Simulation summary

CrRh₄AuGa₂ (P4/mmm) by r²SCAN → ΔHf -0.39 eV/atom
Si(001) with an Y₃Si₅ overlayer, with Pd segregated at the interface by r2SCAN with HSE06 band edges (remark: this method failed its lab check) → n-type Schottky barrier height 0.41 eV, p-type Schottky barrier height 0.71 eV
Mg₃CdO₄ (Pmmm) by r²SCAN → cell length a 3.057 Å, lattice parameter b 4.385 Å, lattice constant c 6.207 Å, mass density 4.976 g/cm^3, average nearest-neighbor distance ⟨dNN⟩ 2.119 Å
FeP₄O₁₂ (P2₁) by r2SCAN+U shifted to the HSE06 gap → computed absorption onset relative to the band gap 0.02 eV, optical absorption edge at 10 μm⁻¹ (direct transitions only) 1.42 eV, theoretical maximum power conversion efficiency of a 0.5 μm thick solar cell from direct absorption 30.9 %